Hf₃Sn₂C₂ (space group P-3m1) by DFT (PBEsol) => E_form -0.76 eV per atom
beryllium oxide (space group P6₃/m), at T = 600 K by DFT (r2SCAN) => κph 31 W/(m K), monoisotopic lattice thermal conductivity 31 W/(m K), lattice thermal conductivity of a polycrystal with 100 nm grains 20 W/(m K), phononic thermal diffusivity 7.4 mm²/s, constant-volume heat capacity 4.22 MJ/(m³ K), Cv-weighted anharmonic phonon linewidth as % of frequency 2.5
SnAs₂O₄ (space group P2₁/c), at T = 300 K by DFT (r2SCAN) => lattice contribution to the thermal conductivity parallel to a 1.1 W/(m K), κL,b 0.96 W/(m K), c-axis phonon thermal conductivity kph 0.94 W/(m K)
Y₄HfN₄ (space group R-3m) by DFT (r2SCAN) => E_form -1.70 eV per atom
manganese aluminum boride MAB phase (space group Cmmm), (001) biaxial strain, ε = -1.2% by r2SCAN+rVV10 => magnetic moment 0.19 Bohr magnetons per atom
LaTiGe₃ (space group P6₃/mmc) by DFT (r2SCAN) => intraband plasma frequency 2.74 eV, rms band velocity at the Fermi level 4.78 ×10⁵ m/s, ρ0 × λ 34.7 ×10⁻¹⁶ Ω m², minimum plasma energy ħω_p 2.70 eV, maximum Drude plasma frequency 2.82 eV, ρλ product along the best axis 31.2 ×10⁻¹⁶ Ω m²
titanium tetrachloride (space group P2₁/c) by r2SCANh => calculated smallest direct gap 4.59 eV
methane (space group I-43m), pressurized to 2 GPa by PBEsol+D3(BJ) => minimum optical phonon frequency ω_min at the Γ point (imaginary modes negative) 249.3 cm⁻¹
MgTiZnGa (space group Pmmm) by vdW-DF-cx => E_form -0.30 eV per atom
CaMnOSe (space group Cmc2₁), at T = 300 K by DFT (r2SCAN) => Λ_median of heat-carrying phonons 29 nm, thermal-conductivity-weighted median phonon group velocity 2.4 km s⁻¹, median phonon lifetime (heat-carrying modes) 12 ps
Ge₃TeSe₂ (space group P2₁/m), holes by r2SCAN + SOC (remark: The undoped crystal's own electrons and holes change the coefficient by 10 μV/K or more up to 10¹⁸ per cm³ at 300 K, up to 10¹⁹ at 600 K and up to 10²⁰ at 900 K, and the second set's often at heavier doping and lower temperature too. Those values, of which some even have their sign reversed, hang on the gap, and on giving electrons and holes the same relaxation time. r2SCAN usually makes a gap too narrow. HSE06 gives these bands a gap of 0.42 eV) => thermopower at 600 K for a doping level of 1e+18 cm⁻³ -113 μV/K, thermopower at 600 K for a doping level of 1e+19 cm⁻³ 136 μV/K, thermopower at 600 K for a doping level of 1e+20 cm⁻³ 157 μV/K, thermopower at 600 K for a doping level of 1e+21 cm⁻³ 38 μV/K
Sc₆SeO₁₂ (space group R-3) by DFT (r2SCAN) => wavenumber ν̃ of the most intense IR line 451 cm⁻¹, maximum IR mode intensity 5848 km/mol, total infrared intensity 19721 km/mol, highest polar longitudinal optical phonon frequency 747 cm⁻¹
Li₃Si₉B₃₆C (space group R3m) by DFT (r2SCAN) => Si 3p contribution to N(EF) in states per eV per Si atom 0.59, B 2p contribution to N(EF) in states per eV per B atom 0.19, C 2p contribution to N(EF) in states per eV per C atom 0.39
Aurivillius-phase calcium bismuth titanate (space group Cmc2₁) by hybrid DFT (HSE06) => calculated electronic band gap 3.98 eV; vs experimental value: band gap = 3.36 eV
Ag2ZnSnTe4 (space group I-4) by MPB, on r2SCAN with the gap of HSE06 => shortest anomalous-dispersion wavelength λ_min of a waveguide 1748 nm
Ti₄Se₅S (space group C2/m) by hybrid DFT (HSE06) => calculated electronic band gap 0.00 eV
AgBiSnS₄ (space group Imma) by r2SCAN+rVV10 => K/μ 3.63, speed of longitudinal sound waves 3.97 km s⁻¹, vt 1.78 km s⁻¹, average sound velocity 2.01 km s⁻¹, Debye temperature (ΘD) 207 K, amorphous limit of the lattice thermal conductivity 0.50 W/(m K)
Sc₂NiZn₃ (space group R-3m) by hybrid DFT (HSE06) => calculated electronic band gap 0.00 eV
Mg₂HgCdSe₄ (space group I-42m) by r2SCAN and r2SCAN+rVV10 (remark: signs depend on the cell's orientation) => r41^ion 2.85 pm/V, r63^ion 1.79 pm/V
Cu2CdTiTe4 (space group P-42m), temperature: 600, bands: hse06, carriers: holes, doping: 19 by AMSET without the carriers' screening of phonons (r2SCAN's bands fitted to HSE06's, with spin-orbit coupling) => Seebeck coefficient calculated with AMSET at 600 K and a hole concentration of 10¹⁹ cm⁻³ 384 μV/K
Ba3U4O12 (space group C2/m) by hybrid DFT (HSE06) => magnitude of the largest U magnetic moment within atomic spheres 1.64 μ_B
Au₄AlSn (space group C2/m) by DFT (r2SCAN) => resistivity × MFP, worst axis 15.5 ×10⁻¹⁶ Ω m²
Ba₂Zn₃As₂O₂ (space group I4/mmm) by DFT (r2SCAN) (remark: without LO-TO splitting) => highest-frequency Γ mode without LO–TO splitting 405 cm⁻¹
amorphous As₅Te₄Se by r2SCAN+rVV10 (remark: a learned potential made the glass) => mean Z*_As 0.74 e, mean Z*_Se -1.53 e, mean Z*_Te -0.55 e